Formula & Symmetry & Case & Functional & Remark & Result \\
\hline
praseodymium indate & P63cm, hexagonal & - & the study of doping limits (r2SCAN, against HSE06's band edges) & - & n-type doping limit below the conduction-band bottom -0.71 eV; p-type doping limit above the valence-band top 0.93 eV; lower doping limit -0.71 eV \\
ZrNbZn6 & Amm2, orthorhombic & - & vdW-DF2 & doubtful: it includes the strain energy of another functional's geometry & energy of formation -0.09 eV/atom \\
chalcopyrite CdGeAs2 & I-42d & +0.75% biaxial strain in the (110) plane & DFT (PBEsol) & - & volume 25.2 Å³/atom \\
Rh3P2 & P-4m2, tetragonal & - & r2SCAN meta-GGA & - & theoretical band gap 0.00 eV \\
SrAlGeH & P3m1 & - & r2SCAN meta-GGA & - & distance to the next valence band 0.03 eV \\
Ba3Au8Sn3 & C2/m, monoclinic & - & r2SCAN meta-GGA & - & states at the Fermi level per eV per atom of its element (Ba 5d) 0.46; states at the Fermi level per eV per atom of its element (Au 5d) 0.091; states at the Fermi level per eV per atom of its element (Sn 5s) 0.074; states at the Fermi level per eV per atom of its element (Sn 5p) 0.66 \\
AuCl5 & Cmcm, orthorhombic & - & r2SCAN with spin–orbit coupling & - & valence spin splitting 0.00 meV; valence spin splitting coefficient α 0.00 eV Å; conduction spin splitting 0.00 meV; conduction spin splitting coefficient α 0.00 eV Å \\
HgSb2 (01-12) & P-3m1, trigonal & - & r2SCAN meta-GGA & perhaps lowered by a distortion & surface energy 0.25 J/m2 \\